{"formula": "CaLuSi2", "sg": "Pmmn", "xc": "DFT-r2SCAN", "cell volume (8 atoms) [Å³]": 172.5, "volume per atom [Å³]": 21.56}
{"formula": "NaAlSi", "sg": "P4/nmm", "xc": "WC", "cell volume [Å³]": 124.1, "number of atoms in the cell": 6}
{"formula": "Na2MgZrSe4", "sg": "P2/m", "xc": "DFT-r2SCAN", "cell volume (8 atoms) [Å³]": 184.5}
{"formula": "RbTb2AsTe2", "sg": "P-3m1", "xc": "r2SCAN+rVV10", "cell volume (Z = 1) [Å³]": 192.5}
{"formula": "Sn2TeSe", "sg": "P4/mmm", "xc": "HISS", "cell volume [Å³]": 118.2, "number of formula units Z": 1}
{"formula": "YCuW2O8", "sg": "P-1", "xc": "vdW-DF", "cell volume [Å³]": 162.9, "number of atoms in the cell": 12}
{"formula": "Mn(O2)(OH)2·4H2O", "sg": "C2/c", "xc": "r2SCAN+U+rVV10", "cell volume [Å³]": 622.4, "number of atoms in the cell": 76}
{"formula": "Ac2Be2O5", "sg": "C2/c", "xc": "DFT-HSE06", "cell volume (Z = 4) [Å³]": 437.8}
{"formula": "Sc2InP", "sg": "C2/m", "xc": "SOGGA11", "cell volume [Å³]": 185.2, "number of formula units Z": 2}
{"formula": "LuInGa2N4", "sg": "I-4", "xc": "mBEEF", "cell volume [Å³]": 216.1, "number of formula units Z": 2}
{"formula": "Cu2GaBSe4", "sg": "I-4", "xc": "SevenNet-l3i5+D3(BJ) (machine-learned potential)", "cell volume (16 atoms) [Å³]": 305.2}
{"formula": "Sr4GaSi3", "sg": "Pmm2", "xc": "DFT-r2SCAN", "cell volume [Å³]": 228.6, "number of atoms in the cell": 8, "volume per atom [Å³]": 28.58}
{"formula": "Ge3WN6", "sg": "P1", "xc": "DFT-r2SCAN", "cell volume (Z = 1) [Å³]": 147.5, "volume per atom [Å³]": 14.75}
{"formula": "Zr3PdPt2In3", "sg": "P-62m", "xc": "DFT-r2SCAN", "cell volume [Å³]": 175.1, "number of atoms in the cell": 9, "volume per atom [Å³]": 19.46}
{"formula": "LiCaTl2", "sg": "F-43m", "xc": "DFT-PBE", "cell volume (16 atoms) [Å³]": 425.4}
{"formula": "Al4PAs2Sb", "sg": "I-42m", "xc": "MACE-MPA-0 (machine-learned potential)", "cell volume [Å³]": 382.8, "number of formula units Z": 2}